formula; space group; theory; volume per atom [Å^3/atom]
hexagonal Au3Ta7O19; No. 176; HSE; 12.1
cubic Sc6Sn2C; No. 225; r²SCAN; 20.6
monoclinic Cu2CdSiSSe3; No. 8; DFT-LDA; 20.7
Si5C3SnGe; Cm; r²SCAN; 14.1